DFT results

r2SCAN gives rhombohedral K₄HgP₂ (#166) (under biaxial strain of +1% in the (112̄0) plane, other dimensions fixed) an E(ε) − E(0) of 0.941 meV per atom and an avg. in-plane stress (+ = tension) of 0.447 GPa.
LDA gives tetragonal TaPt₂ (#139) a density of states within about 0.2 eV of the Fermi energy of 0.413 states/eV per atom, a Fermi velocity averaged over the Fermi surface of 5.151 10⁵ m/s, a shear modulus (VRH average) of 75.70 GPa, a VRH-averaged elastic modulus E of 209.0 GPa, a single-crystal elastic constant C11 of 335.3 GPa and a single-crystal elastic constant C12 of 314.1 GPa.
r2SCAN with spin–orbit coupling gives electrons in C8H4N4O2Pb (C2221) (remark: The electrons are so heavy that they may hop rather than move in bands, which the calculation assumes) a Seebeck coefficient at 600 K and a carrier concentration of 1e+18 cm⁻³ of -762 μV/K, a Seebeck coefficient at 600 K and a carrier concentration of 1e+19 cm⁻³ of -564 μV/K, a Seebeck coefficient at 600 K and a carrier concentration of 1e+20 cm⁻³ of -365 μV/K and a Seebeck coefficient at 600 K and a carrier concentration of 1e+21 cm⁻³ of -164 μV/K.
r2SCAN+rVV10 predicts that a film of cubic FeCo (110) on rhombohedral CuGaO₂ (011̄2) has a shortest interatomic distance across the interface of 2.02 Å and an interface dipole Δ of 0.61 eV.
r2SCAN+U gives triclinic manganese(III) phosphate (MnPO₄) (#2) a pressure derivative of the band gap of 12.6 meV/GPa, a theoretical derivative of the band gap with respect to ln V of -0.57 eV, a theoretical rate of change of the minimum vertical gap with the natural logarithm of volume of -1.53 eV, a logarithmic derivative of the magnetic moment with respect to volume of 0.06 and a B of 45.7 GPa.
HSE06 predicts that hexagonal manganese selenide (MnSe) (#194) has a theoretical Eg of 2.17 eV. In the lab, MnSe (NaCl type, Fm-3m) shows a band gap of 2.5 eV.
r2SCAN gives the hexagonal V₂Fe₃Si (101̄0) surface (#194) (4.0 Å thick film) (remark: doubtful) a net spin moment of 0.99 μB/atom.
r2SCAN predicts that tetragonal Mo₅CrSi₂ (#115) has a mean Mo Bader volume of 14.6 Å³, a mean Cr Bader volume of 10.9 Å³ and a mean Si Bader volume of 14.6 Å³.
r2SCAN gives Hf on Si's site next to P on Si's site in β-Si3N4 (P63/m) (remark: some electrons of Hf_Si–P_Si(-5) may be the host's own; Hf_Si–P_Si(-5) may not be converged; some electrons of Hf_Si(-2) may be the host's own; some electrons of P_Si(-3) may be the host's own) a complex binding energy (Hf_Si′′ + P_Si′′′ ⇌ (Hf_Si–P_Si)′′′′′, energy cost of separating the pair) of 0.76 eV.
r2SCAN gives tetragonal YFe₂Ga₂B (#123) a net spin moment of 0.00 μB/atom.
r2SCAN+rVV10 predicts that rhombohedral Cs₂HgNbBr₆ (#166) has a minimum Nb–Br interatomic distance of 2.58 Å, a minimum Hg–Br interatomic distance of 3.57 Å and a minimum Cs–Br interatomic distance of 3.74 Å.
r2SCAN+rVV10 gives 3R-stacked bilayer MoS₂ (remark: this method failed a lab check: work of separation) a work of adhesion (Wad) of 0.342 J/m2.